First-principles data

monoclinic C8H4O4Sn [No. 5] | r2SCAN | NLO coefficient d_powder: 2.39 pm/V | maximum SHG coefficient d for parallel pump and harmonic polarizations: 3.99 pm/V | Miller's rule coefficient Δ: 0.183 pm/V
ZnCdTe2 [P-4m2], 2 + 2 superlattice | r2SCAN | theoretical Eg: 1.4 eV
cubic Cu3AsSe4 [No. 215] | PBEsol | B0: 73 GPa
orthorhombic TlCu2Br3 [No. 63] | r2SCAN+rVV10 | me* (DOS): 0.58 m₀ | 300 K effective density of conduction-band states NC: 1.1e+19 cm^-3 | E_CB2 − E_CB1: 0.44 eV | effective hole mass: 2.8 m₀ | valence band DOS mass: 4.3 m₀ | effective valence band density of states (300 K): 2.2e+20 cm^-3
tetragonal Sc2TaNbGe2 [No. 115] | r2SCAN | EFG Vzz (Ge): -2.28 ×10²¹ V/m² | asymmetry parameter of the electric field gradient at Ge: 0.17 | magnitude of e²qQ/h at the Ge site: 10.8 MHz | highest zero-field quadrupole resonance frequency of the Ge nuclei: 1.80 MHz
triclinic NpCl2F5 [No. 2] | HSE06 | theoretical Eg: 1.8 eV
monoclinic HfGeO4 [No. 13] | r2SCAN | crystallographic density Dx: 8.46 g/cm^3 | cohesion energy: 6.37 eV atom⁻¹
orthorhombic Sr2RhAs [No. 38] | r2SCAN+rVV10 | unscreened free-electron (Drude) plasma energy: 2.00 eV | minimum Drude plasma frequency over polarization directions: 1.02 eV | lowest plasmon energy ħω_pl: 12.06 eV | solar-weighted absorptance of an optically thick sample: 57 % | visible transmittance T_vis at a film thickness of 10 nm: 31 % | spectral width of the indefinite-permittivity range: 0.07 eV
MgAl2GeO6 [P-3m1], -0.8% biaxial strain in the (0001) plane | HSE06+D3 | theoretical Eg: 1.9 eV
tetragonal CaMg4Pd2(001) [No. 136], thickness t = 8.8 Å | PBEsol | electron work function: 3.7 eV
orthorhombic UWB4 [No. 65], neutral oxygen at an interstitial site, 24 atoms per supercell | PBEsol | D(E) averaged from about 0.4 eV below to about 0.4 eV above EF: 0.802 states/eV per atom
monoclinic Sc20Si12C [No. 10] | r2SCAN (remark: metallic, and in good metals electrons carry most of the heat) | Pugh's ductility index (B/G): 1.22 | longitudinal wave velocity: 7.70 km/s | shear-wave speed cs: 4.82 km/s | average sound speed v_avg: 5.31 km/s | Debye temperature: 591 K | amorphous limit of the lattice thermal conductivity: 1.3 W/mK
hexagonal ordered Sr0.5Ca0.5As [No. 187] | PET-MAD-S 1.6+D3(BJ) (machine-learned potential) | cell volume per atom: 28 A^3/atom
triclinic Li2HPS4 [No. 1], -2% uniaxial deformation along [100] | PET-MAD-S 1.6+D3(BJ) (machine-learned potential) | cell volume per atom: 18 A^3/atom
a-In0.5Hf0.26Zr0.24O1.75 | r2SCAN+rVV10 (remark: a learned potential made the glass) | mass density ρm: 7.21 g/cm^3
trigonal TiRu3Be8 [No. 156] | r2SCAN | magnetic moment per atom: 0.0 μB/atom
double perovskite Ba2CoMoO6 | r2SCAN+U | modulus of rigidity: 68.3 GPa | tensile modulus: 176 GPa | lateral contraction ratio ν: 0.29 | crystallographic density Dx: 6.56 g/cm^3 | inverse volume compressibility: 140 GPa | universal anisotropy index (5G_V/GR + KV/KR − 6): 0.50
In5GaAl2O12 [P1], +1% biaxial strain in the (100) plane | PBEsol | frequency of the lowest Γ-point optical mode (negative values denote imaginary frequencies): 104.6 cm⁻¹ | orientationally averaged electronic relative permittivity εr,∞: 4.451 | directionally averaged long-wavelength refractive index: 2.110
Fm-3m Rh(110) on Pnma GdGaO3(100) | r2SCAN+rVV10 | shortest nearest-neighbour distance across the interface: 1.98 Å | interface dipole potential: -0.0640 eV
monoclinic BiSc6S3 [No. 11] | r2SCAN | theoretical Eg: 0.0 eV
orthorhombic BaSn3S4 [No. 63] | HSE06 | theoretical Eg: 0.6 eV
Mn4Fe3Ni [P-4m2] | SevenNet-l3i5 (machine-learned potential) | cell volume per atom: 11 A^3/atom
orthorhombic Sc4Ni2C5 [No. 25] | r2SCAN | Sc 3d PDOS at EF (states/eV/Sc atom): 0.29 | Ni 3d PDOS at EF (states/eV/Ni atom): 0.19 | C 2p PDOS at EF (states/eV/C atom): 0.12
PdF3 [R-3c], +3.6% shear strain between [1-100] and [11-20] | HSE06 | theoretical Eg: 0.0 eV